Calculated properties

At the r²SCAN+rVV10 level, Na₂CdBr₄ in Cmmm shows an incompressibility of 18 GPa. At the DFT-LDA level, montroydite (mercuric oxide) in Pnma ((001)-plane biaxial strain: +2%) shows a min. optical phonon freq. at Γ (imag. as negative) of 36.84 cm-1. According to r²SCAN+rVV10 with HSE06 band edges, R-3m NaInS2(10-14) on P42/mnm SnO2(100) has a VBM of NaInS₂ relative to SnO₂ of 2.50 eV and a CBM of NaInS₂ relative to SnO₂ of 2.45 eV. According to optB88-vdW, Ag in Fm-3m has an average DOS within approximately ±0.2 eV of the Fermi level of 0.267 states/eV per atom, an average band velocity magnitude at EF of 14.36 10⁵ m/s, an isotropically averaged Drude plasma energy of 9.143 eV and an orientation-averaged ρλ product of 8.668 10⁻¹⁶ Ω m². Measurements on it find a plasma energy of 8.81 eV. According to full matrix elements in PBEsol, on HSE06's bands, BeTe (beryllium telluride) in F4̄3m (carriers: holes) has a mobility of holes computed using the full matrix elements of 500 cm²/Vs. According to r²SCAN with HSE06 band edges, Co on a Si (001) substrate has a Schottky barrier height for electrons of 0.503 eV and a Schottky barrier height for holes of 0.616 eV. In the lab, Co on Si shows a Schottky barrier for electrons of 0.81 eV (single crystal, (111) face, intimate contact on vacuum-cleaved surface, C-V). According to AM05, TiBi₂Sb in Cmc2₁ has an E_f of -0.1 eV/atom. According to r²SCAN+rVV10, amorphous Zr–Al–Hf–O–N (15.2 at.% Zr, 10.9 at.% Al, 10.1 at.% Hf, 57.4 at.% O and 6.4 at.% N) (remark: a learned potential made the glass) has an average Born effective charge of Al of 3.01 e, an average Born effective charge of Hf of 4.95 e, an average Born effective charge of N of -2.98 e, an average Born effective charge of O of -2.43 e and an average Born effective charge of Zr of 4.99 e. According to r2SCAN meta-GGA, KSnH(010) in P2₁/m (slab thickness = 6.9 Å) has a CBM depth below vacuum of 1.4 eV. According to r2SCAN meta-GGA, Ag₂AlBS₄ in I4̄ has a gravimetric heat capacity at constant volume (298 K) of 0.439 kJ/(kg K). At the r²SCAN+U level, Na6FeCl8 in Fm-3m shows an electron density-of-states effective mass of 18 m₀, a CB effective density of states at 300 K of 1.9e+21 cm^-3, an energy distance to the next-lowest conduction band with the same spin orientation of 0.20 eV, a hole density-of-states effective mass of 17 m₀, an effective DOS Nv (T = 300 K) of 1.7e+21 cm^-3 and a VB1–VB2 splitting in the spin channel of the VBM of 0.67 eV. At the DFT (PBEsol) level, LaYSbTe in R3m shows a min. optical phonon freq. at Γ (imag. as negative) of 109.8 cm-1, an e-ph resistivity at 300 K (I ∥ ab) of 21.07 μΩ·cm, a 300 K lattice-scattering resistivity along c of 19.56 μΩ·cm, an electron-phonon mass enhancement parameter λ of 0.243 and a conduction-electron mean free path at 300 K of 9.943 nm.